{"compound": "MoNi2Ir intermetallic", "space_group": "Pnma, orthorhombic", "method": "DFT-r2SCAN", "interband contribution to ε_2 at 0.5 eV": 91, "interband contribution to ε_2 at 0.75 eV": 80, "interband contribution to ε_2 at 1 eV": 58, "interband contribution to ε_2 at 1.25 eV": 47, "interband contribution to ε_2 at 1.5 eV": 40, "interband contribution to ε_2 at 2 eV": 47}